First-principles data

Compound; Space group; Method; Result
IrPtGa2; P4/mmm; DFT (r2SCAN); "interband part of Im ε(ω) at a photon energy of 0.5 eV 26; interband part of Im ε(ω) at a photon energy of 0.75 eV 21; interband part of Im ε(ω) at a photon energy of 1 eV 14; interband part of Im ε(ω) at a photon energy of 1.25 eV 14; interband part of Im ε(ω) at a photon energy of 1.5 eV 13; interband part of Im ε(ω) at a photon energy of 2 eV 11"
Ag2AlSbS4; P1; DFT (r2SCAN); "elastic shear modulus 13.6 GPa; Young's modulus E 37.0 GPa; transverse contraction ratio 0.36; crystallographic density Dx 4.48 g cm⁻³; bulk modulus (K) 39.7 GPa; AU 1.9"